GaAl2B2As5 (R3m) was studied in PBE0-1/3, where its volume of the unit cell (hexagonal axes) equals 568.9 Å³ and its number of atoms in the cell equals 30. Within PBEsol, SnPb3O (Pm-3m, #221) is found to have a cell volume V (5 atoms) of 124.4 Å³. Fr2RbBiH6 (Fm-3m) was studied in PET-MAD-S 1.6 (machine-learned potential), where its unit-cell volume (40 atoms) equals 969.0 Å³. Within LDA, alpha-MoB2 (P6/mmm) is found to have a cell volume V (Z = 1) of 25.39 Å³. Within PBEsol, Ru2Mo3V4 (P-3m1, #164) is found to have a cell volume V (9 atoms) of 123.8 Å³. Within PBE+U, CaCo2C2O7 (R32) is found to have a volume of the conventional unit cell (hexagonal axes) of 536.0 Å³, a number of atoms in the cell of 36 and a volume per atom of 14.89 Å³. Cd3Zn5S6Se2 (P3m1) was studied in r²SCAN, where its unit cell volume equals 358.8 Å³ and its number of formula units Z equals 1. Within r²SCAN, Na2KCsTe2 (P4mm, #99) is found to have a volume of the unit cell of 229.4 Å³ and a number of atoms in the cell of 6.